Calculations on K2Cu(C2O4)2·4H2O (space group P21/c, monoclinic) with r²SCAN+rVV10 yield an elastic tensor component C44 of 13.4 GPa, an elastic tensor component C55 of 11.5 GPa, an elastic tensor component C66 of 13.9 GPa, an elastic tensor component C15 of -0.9 GPa, an elastic tensor component C25 of 4.3 GPa and an elastic tensor component C35 of -1.9 GPa.
Calculations on Fe3Al2Si3 (space group P-1) with r²SCAN yield an elastic tensor component C44 of 133 GPa, an elastic tensor component C55 of 138 GPa, an elastic tensor component C66 of 143 GPa, an elastic tensor component C14 of -4.5 GPa, an elastic tensor component C15 of 4.9 GPa and an elastic tensor component C16 of 7.1 GPa.
With r²SCAN, we obtain for Sc4O5 (space group I4/m, tetragonal) an elastic tensor component C11 of 320 GPa, an elastic tensor component C12 of 83.5 GPa, an elastic tensor component C13 of 91.6 GPa, an elastic tensor component C33 of 366 GPa, an elastic tensor component C44 of 86.7 GPa and an elastic tensor component C66 of 109 GPa.
With r²SCAN, we obtain for Ti2IrPd2PtAl2 (space group P-4m2, tetragonal) an elastic tensor component C11 of 279 GPa, an elastic tensor component C12 of 127 GPa, an elastic tensor component C13 of 196 GPa, an elastic tensor component C33 of 200 GPa, an elastic tensor component C44 of 66.4 GPa and an elastic tensor component C66 of 1.6 GPa.
Calculations on RbIO3 (space group R3m, rhombohedral) with r²SCAN yield an elastic tensor component C11 of 51.9 GPa, an elastic tensor component C12 of 17.0 GPa, an elastic tensor component C13 of 16.5 GPa, an elastic tensor component C33 of 37.1 GPa, an elastic tensor component C44 of 18.3 GPa and an elastic tensor component C14 of 0.4 GPa.
With r²SCAN, we obtain for TlS2IO8 (space group C2/m, monoclinic) an elastic tensor component C11 of 10.3 GPa, an elastic tensor component C12 of 10.9 GPa, an elastic tensor component C13 of 11.5 GPa, an elastic tensor component C22 of 99.1 GPa, an elastic tensor component C23 of 17.0 GPa and an elastic tensor component C33 of 18.9 GPa.
Calculations on Sc3RhInAl2Ge2 (space group Amm2) with r²SCAN yield an elastic tensor component C11 of 192 GPa, an elastic tensor component C12 of 69.0 GPa, an elastic tensor component C13 of 72.8 GPa, an elastic tensor component C22 of 184 GPa, an elastic tensor component C23 of 56.7 GPa and an elastic tensor component C33 of 199 GPa.
Calculations on monoclinic GeP with r²SCAN+rVV10 yield an elastic tensor component C46 of 18.8 GPa.
With r²SCAN+U, we obtain for Nb4VO12 (space group P1, triclinic) an elastic tensor component C44 of 46.6 GPa, an elastic tensor component C55 of 49.5 GPa, an elastic tensor component C66 of 65.9 GPa, an elastic tensor component C14 of 10.3 GPa, an elastic tensor component C15 of -4.0 GPa and an elastic tensor component C16 of -3.3 GPa.
Calculations on Y2BrCl2 (space group C2/m, monoclinic) with r²SCAN+rVV10 yield an elastic tensor component C44 of 16.4 GPa, an elastic tensor component C55 of 22.1 GPa, an elastic tensor component C66 of 26.2 GPa, an elastic tensor component C15 of 4.2 GPa, an elastic tensor component C25 of 2.9 GPa and an elastic tensor component C35 of 10.5 GPa.
Calculations on C3H4BrCdN3S (space group P21/c, monoclinic) with r²SCAN+rVV10 yield an elastic tensor component C11 of 26.2 GPa, an elastic tensor component C12 of 13.2 GPa, an elastic tensor component C13 of 13.2 GPa, an elastic tensor component C22 of 28.8 GPa, an elastic tensor component C23 of 12.7 GPa and an elastic tensor component C33 of 16.3 GPa.
With r²SCAN, we obtain for DyPd2Si2 (space group I4/mmm, tetragonal) an elastic tensor component C11 of 215 GPa, an elastic tensor component C12 of 77.4 GPa, an elastic tensor component C13 of 123 GPa, an elastic tensor component C33 of 233 GPa, an elastic tensor component C44 of 71.4 GPa and an elastic tensor component C66 of 47.4 GPa.
Calculations on MnFe4Ga (space group P-1) with r²SCAN yield an elastic tensor component C44 of 118 GPa, an elastic tensor component C55 of 93.4 GPa, an elastic tensor component C66 of 89.3 GPa, an elastic tensor component C14 of 13.7 GPa, an elastic tensor component C15 of 45.4 GPa and an elastic tensor component C16 of -33.1 GPa.
Calculations on CrSb2 (space group Pnnm) with r²SCAN yield an elastic tensor component C11 of 127 GPa, an elastic tensor component C12 of 35.0 GPa, an elastic tensor component C13 of 47.2 GPa, an elastic tensor component C22 of 145 GPa, an elastic tensor component C23 of 26.2 GPa and an elastic tensor component C33 of 116 GPa.
Calculations on AlB2-type YSi2 with r²SCAN (remark: elastically unstable) yield an elastic tensor component C11 of 104 GPa, an elastic tensor component C12 of 130 GPa, an elastic tensor component C13 of 53.5 GPa, an elastic tensor component C33 of 141 GPa and an elastic tensor component C44 of 52.9 GPa.
With r²SCAN, we obtain for thortveitite-type Sc2Ge2O7 an elastic tensor component C46 of 14.0 GPa.
With r²SCAN, we obtain for La3MgPt2AuIn2 (space group Amm2, orthorhombic) an elastic tensor component C44 of 28.1 GPa, an elastic tensor component C55 of 43.8 GPa and an elastic tensor component C66 of 36.5 GPa.
With r²SCAN, we obtain for Ca2LaNbO6 (space group Pc, monoclinic) an elastic tensor component C46 of -5.5 GPa.
Calculations on orthorhombic Sr2ScGaO5 with r²SCAN yield an elastic tensor component C11 of 191 GPa, an elastic tensor component C12 of 85.8 GPa, an elastic tensor component C13 of 67.5 GPa, an elastic tensor component C22 of 226 GPa, an elastic tensor component C23 of 80.9 GPa and an elastic tensor component C33 of 223 GPa.
With r²SCAN+rVV10, we obtain for C15H10ClNO (space group P-1) an elastic tensor component C44 of 7.0 GPa, an elastic tensor component C55 of 6.9 GPa, an elastic tensor component C66 of 6.7 GPa, an elastic tensor component C14 of 0.9 GPa, an elastic tensor component C15 of 0.9 GPa and an elastic tensor component C16 of -0.4 GPa.
Calculations on TiVSe4 (space group P2/m, monoclinic) with r²SCAN+rVV10 yield an elastic tensor component C11 of 115 GPa, an elastic tensor component C12 of 28.8 GPa, an elastic tensor component C13 of 20.4 GPa, an elastic tensor component C22 of 121 GPa, an elastic tensor component C23 of 17.8 GPa and an elastic tensor component C33 of 34.9 GPa.
Calculations on Ta5VMo6 (space group Immm, orthorhombic) with r²SCAN yield an elastic tensor component C44 of 59.6 GPa, an elastic tensor component C55 of 112 GPa and an elastic tensor component C66 of 57.1 GPa.
Calculations on C22H16N2 (space group P-1, triclinic) with r²SCAN+rVV10 yield an elastic tensor component C44 of 8.0 GPa, an elastic tensor component C55 of 8.9 GPa, an elastic tensor component C66 of 21.5 GPa, an elastic tensor component C14 of -6.2 GPa, an elastic tensor component C15 of 5.9 GPa and an elastic tensor component C16 of -14.2 GPa.
With r²SCAN, we obtain for BaLaZnRuO6 (space group P1, triclinic) an elastic tensor component C44 of 51.6 GPa, an elastic tensor component C55 of 56.4 GPa, an elastic tensor component C66 of 68.2 GPa, an elastic tensor component C14 of -19.4 GPa, an elastic tensor component C15 of 3.5 GPa and an elastic tensor component C16 of -9.2 GPa.
Calculations on Ga6(BO3)5F3 (space group P63/m, hexagonal) with r²SCAN yield an elastic tensor component C11 of 268 GPa, an elastic tensor component C12 of 103 GPa, an elastic tensor component C13 of 79.0 GPa, an elastic tensor component C33 of 309 GPa and an elastic tensor component C44 of 65.7 GPa.
Calculations on C8H7CoN3O2S2 (space group P-1) with r²SCAN+rVV10 yield an elastic tensor component C44 of 2.6 GPa, an elastic tensor component C55 of 3.1 GPa, an elastic tensor component C66 of 6.0 GPa, an elastic tensor component C14 of 0.2 GPa, an elastic tensor component C15 of 2.1 GPa and an elastic tensor component C16 of -2.9 GPa.
Calculations on AuSbS2 (space group P-1) with r²SCAN+rVV10 yield an elastic tensor component C11 of 44.7 GPa, an elastic tensor component C12 of 46.0 GPa, an elastic tensor component C13 of 17.0 GPa, an elastic tensor component C22 of 81.2 GPa, an elastic tensor component C23 of 20.5 GPa and an elastic tensor component C33 of 35.0 GPa.
Calculations on CsAs4F13 (space group I-4) with r²SCAN yield an elastic tensor component C16 of -1.9 GPa.
Calculations on NbCu2Zn3 (space group P4/mmm) with r²SCAN yield an elastic tensor component C11 of 201 GPa, an elastic tensor component C12 of 113 GPa, an elastic tensor component C13 of 125 GPa, an elastic tensor component C33 of 168 GPa, an elastic tensor component C44 of 110 GPa and an elastic tensor component C66 of 68.8 GPa.
Calculations on Sr2V3O9 (space group P21/c, monoclinic) with r²SCAN+U yield an elastic tensor component C44 of 23.1 GPa, an elastic tensor component C55 of 46.0 GPa, an elastic tensor component C66 of 39.5 GPa, an elastic tensor component C15 of 35.0 GPa, an elastic tensor component C25 of -4.7 GPa and an elastic tensor component C35 of 8.5 GPa.
With r²SCAN, we obtain for TiRuRhZn (space group P4mm, tetragonal) an elastic tensor component C11 of 338 GPa, an elastic tensor component C12 of 154 GPa, an elastic tensor component C13 of 151 GPa, an elastic tensor component C33 of 313 GPa, an elastic tensor component C44 of 82.0 GPa and an elastic tensor component C66 of 110 GPa.
With r²SCAN+rVV10 and r²SCAN, we obtain for Sr4BiPO (space group I4mm, tetragonal) an elastic tensor component C11 of 93.4 GPa, an elastic tensor component C12 of 27.4 GPa, an elastic tensor component C13 of 23.5 GPa, an elastic tensor component C33 of 79.9 GPa, an elastic tensor component C44 of 27.7 GPa and an elastic tensor component C66 of 34.1 GPa.